Computed values

## triclinic CoV3(PO4)6 (P1)
r2SCAN+U results
elastic stiffness C44: 41.2 GPa
elastic stiffness C55: 41.5 GPa
elastic stiffness C66: 56.9 GPa
elastic stiffness C14: 9.6 GPa
elastic stiffness C15: -3.7 GPa
elastic stiffness C16: 0.3 GPa

## monoclinic SrCu(SeO3)2 (C2/c)
r²SCAN results
elastic stiffness C46: -11.7 GPa

## triclinic RuAs3O9 (P-1)
r²SCAN results
elastic stiffness C45: 0.7 GPa
elastic stiffness C46: -2.0 GPa
elastic stiffness C56: 0.0 GPa

## monoclinic Na3Mg(CO3)(PO4) (P21/m)
r²SCAN results
elastic stiffness C46: 0.3 GPa

## monoclinic Ta8W2Ru (C2/m)
r²SCAN results
elastic stiffness C11: 361 GPa
elastic stiffness C12: 174 GPa
elastic stiffness C13: 174 GPa
elastic stiffness C22: 317 GPa
elastic stiffness C23: 197 GPa
elastic stiffness C33: 329 GPa

## monoclinic TlCu2IBr2 (P21/m)
r2SCAN+rVV10 results
elastic stiffness C44: 14.4 GPa
elastic stiffness C55: 8.4 GPa
elastic stiffness C66: 13.1 GPa
elastic stiffness C15: 2.0 GPa
elastic stiffness C25: -0.3 GPa
elastic stiffness C35: -0.4 GPa

## LaRhSi2 (R-3m)
r²SCAN results
elastic stiffness C11: 217 GPa
elastic stiffness C12: 135 GPa
elastic stiffness C13: 68.9 GPa
elastic stiffness C33: 163 GPa
elastic stiffness C44: 65.5 GPa
elastic stiffness C14: 38.3 GPa

## monoclinic Ca2Pt2Ga3Sn (Cm)
r²SCAN results
elastic stiffness C44: 69.6 GPa
elastic stiffness C55: 41.9 GPa
elastic stiffness C66: 34.2 GPa
elastic stiffness C15: -2.2 GPa
elastic stiffness C25: 1.2 GPa
elastic stiffness C35: -1.6 GPa

## orthorhombic Zr3BBi (Cmcm)
r²SCAN results
elastic stiffness C44: 75.7 GPa
elastic stiffness C55: 85.5 GPa
elastic stiffness C66: 93.7 GPa

## rhombohedral LaRuRh2Ga4 (R-3m)
r²SCAN results
elastic stiffness C11: 240 GPa
elastic stiffness C12: 104 GPa
elastic stiffness C13: 78.5 GPa
elastic stiffness C33: 160 GPa
elastic stiffness C44: 68.0 GPa
elastic stiffness C14: -27.4 GPa

## monoclinic BaSr2Zn2 (C2/c)
r²SCAN results
elastic stiffness C44: 5.5 GPa
elastic stiffness C55: 9.3 GPa
elastic stiffness C66: 5.3 GPa
elastic stiffness C15: -1.9 GPa
elastic stiffness C25: -4.9 GPa
elastic stiffness C35: -2.5 GPa

## Sc4Ir7Sn6 (Im-3m)
r²SCAN results
elastic stiffness C11: 299 GPa
elastic stiffness C12: 99.9 GPa
elastic stiffness C44: 83.8 GPa

## tetragonal Ba2Ca2P2O (I4/mmm)
r2SCAN+rVV10 results
elastic stiffness C11: 119 GPa
elastic stiffness C12: 33.3 GPa
elastic stiffness C13: 23.4 GPa
elastic stiffness C33: 97.5 GPa
elastic stiffness C44: 24.4 GPa
elastic stiffness C66: 54.2 GPa

## monoclinic CuV3O8 (Cm)
PBEsol+U results
elastic stiffness C46: 2.6 GPa

## orthorhombic Rb5Au3O2 (Pbam)
r2SCAN+rVV10 results
elastic stiffness C44: 10.0 GPa
elastic stiffness C55: 9.2 GPa
elastic stiffness C66: 20.0 GPa

## Pd4Pt4Bi (I4/mmm)
r²SCAN results
elastic stiffness C11: 255 GPa
elastic stiffness C12: 146 GPa
elastic stiffness C13: 180 GPa
elastic stiffness C33: 240 GPa
elastic stiffness C44: 69.5 GPa
elastic stiffness C66: 28.2 GPa

## cubic Pu2C3 (plutonium sesquicarbide) (I-43d)
r²SCAN results
elastic stiffness C11: 218 GPa
elastic stiffness C12: 63.5 GPa
elastic stiffness C44: 81.1 GPa

## Ta6W5Ga (Immm)
r²SCAN results
elastic stiffness C11: 376 GPa
elastic stiffness C12: 183 GPa
elastic stiffness C13: 169 GPa
elastic stiffness C22: 372 GPa
elastic stiffness C23: 181 GPa
elastic stiffness C33: 369 GPa

## monoclinic KLaGeSe4 (P21)
r2SCAN+rVV10 and r2SCAN results
elastic stiffness C46: 0.0 GPa

## orthorhombic YFeAl (Amm2)
r²SCAN results
elastic stiffness C11: 161 GPa
elastic stiffness C12: 38.0 GPa
elastic stiffness C13: 47.4 GPa
elastic stiffness C22: 165 GPa
elastic stiffness C23: 42.2 GPa
elastic stiffness C33: 158 GPa

## triclinic C12H19NO3 (P1)
r2SCAN+rVV10 results
elastic stiffness C45: -0.6 GPa
elastic stiffness C46: 1.1 GPa
elastic stiffness C56: 0.9 GPa

## rhombohedral Sc4Pd3In (R-3m)
r²SCAN results
elastic stiffness C11: 159 GPa
elastic stiffness C12: 89.1 GPa
elastic stiffness C13: 74.2 GPa
elastic stiffness C33: 172 GPa
elastic stiffness C44: 33.9 GPa
elastic stiffness C14: 1.0 GPa

## monoclinic CaEu(CN2)Br2 (Cm)
r²SCAN results
elastic stiffness C46: 4.4 GPa

## hexagonal Cu4(NH3)(CN2)2 (P63mc)
r²SCAN results
elastic stiffness C11: 58.0 GPa
elastic stiffness C12: 34.3 GPa
elastic stiffness C13: 32.6 GPa
elastic stiffness C33: 104 GPa
elastic stiffness C44: 16.5 GPa